Computed values

Calculations on cubic Co(100) on a monoclinic ZnAs$_{2}$(100) substrate with r²SCAN+rVV10 yield a minimum atom–atom distance between film and substrate of 2.30 Å and an interface dipole of -0.122 eV. With r²SCAN, we obtain for CaSeO$_{4}$ (calcium selenate) in I4$_{1}$/amd a bulk modulus of 76 GPa. Calculations on SnInMg$_{2}$La in I4mm with r²SCAN yield a volume-normalized absorption cross section of a small nanosphere in water (400–700 nm) of 16 μm²/μm³ and a volume-normalized absorption cross section of a small nanosphere in water (700–1350 nm) of 6.2 μm²/μm³. With r²SCAN, we obtain for Ba2In3Ge in Cm an occupation n_4s per Ge atom of 1.6, an E$_{F}$-referenced center of mass of the occupied Ge 4s partial DOS of -8.05 eV, an occupation n_4p per Ge atom of 3.2 and an E$_{F}$-referenced center of mass of the occupied Ge 4p partial DOS of -2.07 eV.